DFT results

## MoPt2-type CrNi2 (Immm)
r²SCAN results
g(EF): 0.92 per eV per atom

## SrPd4Bi (#216)
r²SCAN results
g(EF): 0.95 per eV per atom

## Sc3IrCu (#63)
r²SCAN results
g(EF): 0.66 per eV per atom

## Hf6PdSe2 (#189)
r²SCAN results
g(EF): 0.47 per eV per atom

## MgTiNiIr (#216)
r²SCAN results
g(EF): 0.63 per eV per atom

## La4ScTe7 (#8)
r2SCAN+rVV10 results
g(EF): 0.19 per eV per atom

## niobium ditelluride (NbTe2) (#194)
r2SCAN+rVV10 results
g(EF): 0.31 per eV per atom

## VFe2Pt (#123)
r²SCAN results
g(EF): 0.61 per eV per atom

## GdAsS (Pnma)
r²SCAN results
g(EF): 0.002 per eV per atom

## CaPdCuSi2 (#119)
r²SCAN results
g(EF): 0.42 per eV per atom

## LaPdGaAl2 (#44)
r²SCAN results
g(EF): 0.44 per eV per atom

## HoPdTl (#189)
r²SCAN results
g(EF): 0.75 per eV per atom

## Sc2Ir5Sn (#55)
r²SCAN results
g(EF): 0.40 per eV per atom

## Ti5VAu2 (P-4m2)
r²SCAN results
g(EF): 0.65 per eV per atom

## PtAg6 (#166)
r²SCAN results
g(EF): 0.25 per eV per atom

## CaAgSi (P-6m2)
r²SCAN results
g(EF): 0.15 per eV per atom